{"formula": "TaCuSi", "sg": "P6_3/mmc", "xc": "PBEsol", "conventional cell volume (Z = 2) [Å³]": 83.70, "volume per atom [Å³]": 13.95}
{"formula": "GaSc5N6", "sg": "P-6m2", "xc": "PBEsol", "conventional cell volume [Å³]": 154.2, "number of formula units Z": 1}